DFT results

When LiRh₂Si₂ in P4/mbm is calculated with DFT (r2SCAN), the unit cell volume is 133.7 Å³, the number of atoms in the cell is 10 and the volume per atom is 13.37 Å³. We ran SevenNet-l3i5 (machine-learned potential) on CuAg₂SnTe₄ in I-42m and found that its unit cell volume is 512.6 Å³, its number of formula units Z is 2 and its volume per atom is 32.04 Å³. When Ba2OHI in P1 is calculated with DFT (PBEsol) (remark: doubtful: it relaxed to a cell whose proportions differ from the given one's by over 8%), the unit cell volume is 286.2 Å³ and the number of formula units Z is 2. We ran DFT (PBE) on CaAl₂PbSi in P3m1 and found that its unit cell volume (Z = 1) is 122.1 Å³. We ran SevenNet-0 (machine-learned potential) on Ru2CoPtNi2Al6 in I4mm and found that its unit cell volume is 311.5 Å³ and its number of atoms in the cell is 24. When Mg₃P₂ in Ia-3 is calculated with DFT (r2SCAN), the unit cell volume is 1733 Å³ and the number of formula units Z is 16. When Sn₃Ge₅ in P3m1 is calculated with GFN1-xTB (tight binding), the unit cell volume is 218.9 Å³ and the number of formula units Z is 1. When CsRbSn₂F₆ in Amm2 is calculated with DFT (PBEsol), the unit cell volume is 450.5 Å³ and the number of formula units Z is 2. When Ti₂Co in I4/mmm is calculated with DFT (PBE), the unit cell volume is 86.16 Å³, the number of atoms in the cell is 6 and the volume per atom is 14.36 Å³. We ran DFT (PBEsol) on TiGaBr6 in R-3 and found that its unit cell volume (hexagonal axes, Z = 3) is 622.8 Å³. We ran optB88-vdW on NaHgF₂ in R-3m and found that its unit cell volume (hexagonal axes, 12 atoms) is 200.8 Å³ and its volume per atom is 16.73 Å³. When Co2NiAg2CuAl6 in Pmm2 is calculated with MACE-MPA-0 (machine-learned potential), the unit cell volume (Z = 1) is 162.5 Å³ and the volume per atom is 13.54 Å³.